First-principles data

According to r²SCAN+U, CsCuCrF6 (Imma) has a volume of 15 Å3/atom.